DFT results

Cu2Pd9V (P4/mmm, #123); DFT (r2SCAN); first-neighbor distance r(Pd–Cu) 2.70 angstrom; shortest Pd–Pd distance 2.72 angstrom; first-neighbor distance r(V–Pd) 2.72 angstrom
In4Rh5Mn (P4/mmm, #123); DFT (r2SCAN); first-neighbor distance r(Mn–Rh) 2.69 angstrom; first-neighbor distance r(Rh–In) 2.73 angstrom
SnGe2Si (I-42d); DFT (r2SCAN); first-neighbor distance r(Ge–Si) 2.41 angstrom; first-neighbor distance r(Sn–Ge) 2.64 angstrom
ZnAuPdSr (R3m, #160); DFT (r2SCAN); first-neighbor distance r(Pd–Zn) 2.60 angstrom; first-neighbor distance r(Au–Zn) 2.66 angstrom; first-neighbor distance r(Sr–Pd) 3.16 angstrom